According to r²SCAN, CaPbZr2O6 (Pmc21) has a unit cell volume of 272.0 Å³ and a number of atoms in the cell of 20.
At the rVV10 level, In2S2BrI (Pmm2) shows a unit cell volume of 174.6 Å³ and a number of formula units Z of 1.
According to GGA-PBE, Ca2TiMnO6 (P4/mmm) (remark: not the ground state) has a conventional cell volume of 111.6 Å³, a number of formula units Z of 1 and a volume per atom of 11.16 Å³.
At the r2SCAN+U level, Sr2CoSnO6 (P4/mmm) shows a unit cell volume (10 atoms) of 124.0 Å³.
At the HSE level, ordered Ba0.5Sr1.5CuSi2O7 (Cm) shows a cell volume (48 atoms) of 684.9 Å³.
At the HISS+SOC level, Zr2ZnGa5 (Cmmm) shows a unit cell volume of 273.8 Å³ and a number of formula units Z of 2.
According to r2SCAN+D3, Heusler Ni2MnSn (Fm-3m) has a volume of the unit cell (16 atoms) of 214.9 Å³.
At the r²SCAN level, YAlTeO6 (P-31c) shows a unit cell volume (Z = 2) of 213.5 Å³.
According to r²SCAN, CsW2O6 (Fd-3m) has a volume of the conventional unit cell of 1103 Å³, a number of formula units Z of 8 and a volume per atom of 15.32 Å³.
According to r2SCAN+U, K2CaPu3O12 (P-1) has a unit cell volume (18 atoms) of 288.0 Å³.
According to HSE, La5Ge3 (P63/mcm) has a unit cell volume of 492.0 Å³ and a number of atoms in the cell of 16.
At the r2SCANh level, NiIn8As7S32 (C2) shows a unit-cell volume (96 atoms) of 2495 Å³.
According to PET-OMat-S (machine-learned potential), ordered MgIn2Sb0.75As0.25 (Cm) has a cell volume of 863.3 Å³ and a number of atoms in the cell of 32.
At the r2SCAN+U level, SrGdMoO4 (Cmc21) shows a volume of the conventional unit cell (28 atoms) of 397.6 Å³.
According to r²SCAN, MnPtGe (P-6m2) has a unit cell volume of 46.41 Å³ and a number of atoms in the cell of 3.
At the r²SCAN level, LuCu3ZnS4 (Cc) shows a volume of the unit cell of 645.1 Å³, a number of formula units Z of 4 and a volume per atom of 17.92 Å³.
According to r2SCAN+rVV10, Zr8Ga3Co (P422) has a volume of the unit cell of 236.1 Å³ and a number of formula units Z of 1.
According to r²SCAN, GaSc2N3 (Imm2) has a cell volume (Z = 2) of 161.9 Å³.
At the r²SCAN level, ordered W0.5Mo0.5Rh3 (P-6m2) shows a cell volume V of 113.6 Å³ and a number of atoms in the cell of 8.
According to r²SCAN, Ti2Fe2Ru2SnSb (R-3m) has a volume of the conventional unit cell (hexagonal axes) of 353.3 Å³, a number of atoms in the cell of 24 and a volume per atom of 14.72 Å³.
At the PBE+U level, GdNiAl9 (P63/mmc) shows a unit-cell volume of 387.2 Å³, a number of atoms in the cell of 22 and a volume per atom of 17.60 Å³.
According to HSE, Ca2ZrTiSi2O10 (P-1) has a cell volume of 194.1 Å³ and a number of formula units Z of 1.
According to r²SCAN, Ge7C (P3m1) has a unit-cell volume (Z = 1) of 160.9 Å³.
According to GFN1-xTB (tight binding), rock-salt gallium arsenide has a unit cell volume (8 atoms) of 157.0 Å³ and a volume per atom of 19.62 Å³.